Task: estimate the r²SCAN result for zircon-type YAsO4 in I41/amd (at 600 K).
Answer: lattice contribution to the thermal conductivity along a within one grain of size 100 nm 4.2 W/(m·K), b-axis lattice thermal conductivity of a single 100 nm grain 4.2 W/(m·K) and c-axis lattice thermal conductivity of a single 100 nm grain 6.8 W/(m·K)

Task: estimate the r²SCAN result for Mg₄FeRh₅ in P4/mmm.
Answer: B0 141 GPa